Calculated properties

film of Ga4GeO8(001) (C2/m) on Ba2SnO4(001) (I4/mmm); r²SCAN+rVV10 with HSE06 band edges; valence band lineup (Ga4GeO8 measured from Ba2SnO4) -2.12 eV; conduction band lineup (Ga4GeO8 measured from Ba2SnO4) -2.30 eV
film of CaCd2Sb2(10-11) (P-3m1) on AlSb(110) (F-43m); r²SCAN+rVV10 with HSE06 band edges; valence band lineup (CaCd2Sb2 measured from AlSb) 0.384 eV; conduction band lineup (CaCd2Sb2 measured from AlSb) -0.591 eV
film of Lu2O3(110) (Ia-3) on InP(110) (F-43m); r²SCAN+rVV10 with HSE06 band edges; valence band lineup (Lu2O3 measured from InP) -1.89 eV; conduction band lineup (Lu2O3 measured from InP) 2.44 eV
film of ScBO3(10-11) (R-3c) on Si2N2O(110) (Cmc21); r²SCAN+rVV10 with HSE06 band edges; valence band lineup (ScBO3 measured from Si2N2O) -1.37 eV; conduction band lineup (ScBO3 measured from Si2N2O) -1.70 eV
film of LaP(100) (Fm-3m) on SnO2(100) (P42/mnm); r²SCAN+rVV10 with HSE06 band edges; valence band lineup (LaP measured from SnO2) 3.47 eV; conduction band lineup (LaP measured from SnO2) 0.696 eV
P63/mmc K3P(10-10) on R-3m CdCl2(0001); r²SCAN+rVV10 with HSE06 band edges; valence band lineup (K3P measured from CdCl2) 4.34 eV; conduction band lineup (K3P measured from CdCl2) 0.35 eV
film of YCuO2(10-10) (P63/mmc) on As2Te3(100) (C2/m); r²SCAN+rVV10 with HSE06 band edges; valence band lineup (YCuO2 measured from As2Te3) -0.942 eV; conduction band lineup (YCuO2 measured from As2Te3) 2.32 eV
Pca21 PtGeSe(010) on P4/nmm BaZrN2(001); r²SCAN+rVV10 with HSE06 band edges; valence band lineup (PtGeSe measured from BaZrN2) -0.52 eV; conduction band lineup (PtGeSe measured from BaZrN2) -1.61 eV
F-43m AlP(100) on Fm-3m MgSe(100); r²SCAN+rVV10 with HSE06 band edges; valence band lineup (AlP measured from MgSe) 0.819 eV; conduction band lineup (AlP measured from MgSe) 0.548 eV
P-43m Cu3VS4(110) on F-43m ZnTe(110); r²SCAN+rVV10 with HSE06 band edges; valence band lineup (Cu3VS4 measured from ZnTe) -0.28 eV; conduction band lineup (Cu3VS4 measured from ZnTe) -0.31 eV
Pna21 ZnSiN2(100) on P63/mmc GaS(0001); r²SCAN+rVV10 with HSE06 band edges; valence band lineup (ZnSiN2 measured from GaS) -0.730 eV; conduction band lineup (ZnSiN2 measured from GaS) 1.87 eV
P-3m1 BaMg2Sb2(0001) on R-3m Sb2Te3(0001), fit 2; r²SCAN+rVV10 with HSE06 band edges; valence band lineup (BaMg2Sb2 measured from Sb2Te3) 0.386 eV; conduction band lineup (BaMg2Sb2 measured from Sb2Te3) 1.34 eV
Fd-3m ZnAl2S4(100) on P21/c TaON(100); r²SCAN+rVV10 with HSE06 band edges; valence band lineup (ZnAl2S4 measured from TaON) 0.658 eV; conduction band lineup (ZnAl2S4 measured from TaON) 0.993 eV
film of RbLaO2(10-14) (R-3m) on RbH(100) (Fm-3m); r²SCAN+rVV10 with HSE06 band edges; valence band lineup (RbLaO2 measured from RbH) -0.290 eV; conduction band lineup (RbLaO2 measured from RbH) 0.554 eV
film of Ca3SiO(100) (Pnma) on BeS(110) (F-43m); r²SCAN+rVV10 with HSE06 band edges; valence band lineup (Ca3SiO measured from BeS) 3.54 eV; conduction band lineup (Ca3SiO measured from BeS) 0.0112 eV
film of SrMg2N2(0001) (P-3m1) on In2Se3(10-10) (P61); r²SCAN+rVV10 with HSE06 band edges; valence band lineup (SrMg2N2 measured from In2Se3) 0.35 eV; conduction band lineup (SrMg2N2 measured from In2Se3) 1.43 eV
film of InGaAs2(100) (P-4m2) [zincblende (110)] on CuGaTe2(110) (I-42d); r²SCAN+rVV10 (remark: not checked against measurements); valence band lineup (InGaAs2 measured from CuGaTe2) -0.40 eV; conduction band lineup (InGaAs2 measured from CuGaTe2) -0.78 eV
Fd-3m Ge(110) on Pna21 CdP2(100); r²SCAN+rVV10 with HSE06 band edges; valence band lineup (Ge measured from CdP2) 1.13 eV; conduction band lineup (Ge measured from CdP2) -0.321 eV
Pbcn BiVO4(010) on Pnma LaBO3(101); r²SCAN+rVV10 with HSE06 band edges; valence band lineup (BiVO4 measured from LaBO3) -0.20 eV; conduction band lineup (BiVO4 measured from LaBO3) -3.38 eV
film of Ba2ZrO4(001) (I4/mmm) on Sb2Se3(101) (Pnma); r²SCAN+rVV10 with HSE06 band edges; valence band lineup (Ba2ZrO4 measured from Sb2Se3) 0.439 eV; conduction band lineup (Ba2ZrO4 measured from Sb2Se3) 3.71 eV
film of RbI(110) (Fm-3m) on TiO2(110) (P42/mnm); r²SCAN+rVV10 with HSE06 band edges; valence band lineup (RbI measured from TiO2) 1.75 eV; conduction band lineup (RbI measured from TiO2) 2.98 eV
film of SiC2N4(100) (Pn-3m) on BaSe(100) (Fm-3m); r²SCAN+rVV10 with HSE06 band edges; valence band lineup (SiC2N4 measured from BaSe) -1.30 eV; conduction band lineup (SiC2N4 measured from BaSe) 1.59 eV
Fm-3m SrF2(111) on Fddd RuGa2(001); r²SCAN+rVV10 with HSE06 band edges; valence band lineup (SrF2 measured from RuGa2) -6.13 eV; conduction band lineup (SrF2 measured from RuGa2) 2.36 eV
film of SnS2(0001) (P-3m1) on ZnTe(110) (F-43m); r²SCAN+rVV10 with HSE06 band edges; valence band lineup (SnS2 measured from ZnTe) -1.78 eV; conduction band lineup (SnS2 measured from ZnTe) -1.53 eV
film of LiF(100) (Fm-3m) on BiOBr(001) (P4/nmm); r²SCAN+rVV10 with HSE06 band edges; valence band lineup (LiF measured from BiOBr) -1.83 eV; conduction band lineup (LiF measured from BiOBr) 7.23 eV
P-4m2 AlInP2(112) [zincblende (110)] on I-42d AgInS2(110), fit 2; r²SCAN+rVV10 with dielectric-dependent hybrid r²SCAN band edges (remark: not checked against measurements); valence band lineup (AlInP2 measured from AgInS2) 0.34 eV; conduction band lineup (AlInP2 measured from AgInS2) 0.96 eV
film of Tl2PtCl6(100) (Fm-3m) on SnO2(100) (P42/mnm), lattice match 2; r²SCAN+rVV10 with HSE06 band edges; valence band lineup (Tl2PtCl6 measured from SnO2) 2.21 eV; conduction band lineup (Tl2PtCl6 measured from SnO2) 1.92 eV
film of PbTiO3(100) (P4mm) on AlInP2(100) (P-4m2) [zincblende (110)]; r²SCAN+rVV10 with HSE06 band edges; valence band lineup (PbTiO3 measured from AlInP2) -1.44 eV; conduction band lineup (PbTiO3 measured from AlInP2) -0.77 eV
C2/c Y2SiO5(11-1) on I4122 CdAs2(100); r²SCAN+rVV10 with HSE06 band edges; valence band lineup (Y2SiO5 measured from CdAs2) -3.59 eV; conduction band lineup (Y2SiO5 measured from CdAs2) 2.06 eV
film of CeO2(110) (Fm-3m) on ZnSe(110) (F-43m); r²SCAN+rVV10 with HSE06 band edges; valence band lineup (CeO2 measured from ZnSe) -2.14 eV; conduction band lineup (CeO2 measured from ZnSe) -1.01 eV
film of Zn2SnO4(100) (Imma) [spinel (110)] on AlSb(110) (F-43m); r²SCAN+rVV10 with HSE06 band edges; valence band lineup (Zn2SnO4 measured from AlSb) -2.26 eV; conduction band lineup (Zn2SnO4 measured from AlSb) -1.00 eV
film of NaHF2(01-12) (R-3m) on BaTiO3(110) (P4mm); r²SCAN+rVV10 with HSE06 band edges; valence band lineup (NaHF2 measured from BaTiO3) -4.42 eV; conduction band lineup (NaHF2 measured from BaTiO3) 1.71 eV